Simulation summary

## YCu4Au [F-43m]
DFT-r2SCAN results
D(EF) with spin-orbit interaction: 0.49 per eV per atom

## Ce4AmO10 [I4/mmm, #139]
DFT-r2SCAN results
D(EF) with spin-orbit interaction: 0.13 per eV per atom

## Sr3Ir4Sn13 [Pm-3n, #223]
DFT-r2SCAN results
D(EF) with spin-orbit interaction: 0.49 per eV per atom

## Ba8RhPt2Au [P2/m, #10]
DFT-r2SCAN results
D(EF) with spin-orbit interaction: 0.34 per eV per atom

## Pt2SnS3 [P-3m1, #164]
DFT-r2SCAN results
D(EF) with spin-orbit interaction: 0.46 per eV per atom

## Mo2Rh6Pt [Fmmm, #69]
DFT-r2SCAN results
D(EF) with spin-orbit interaction: 0.95 per eV per atom

## HfRhAu [P4/nmm]
DFT-r2SCAN results
D(EF) with spin-orbit interaction: 0.55 per eV per atom

## MnTiTe4 [C2/m, #12]
r²SCAN+rVV10 results
D(EF) with spin-orbit interaction: 0.40 per eV per atom

## Na2ThPa2Te6 [C2/m, #12]
r²SCAN+rVV10 results
D(EF) with spin-orbit interaction: 0.77 per eV per atom

## ZrRhPdAu [Pmmm]
DFT-r2SCAN results
D(EF) with spin-orbit interaction: 0.14 per eV per atom

## NdTe3 [Cmcm, #63]
r²SCAN+rVV10 results
D(EF) with spin-orbit interaction: 0.24 per eV per atom

## Eu2Os2Si2B [C2/m, #12]
DFT-r2SCAN results
D(EF) with spin-orbit interaction: 1.15 per eV per atom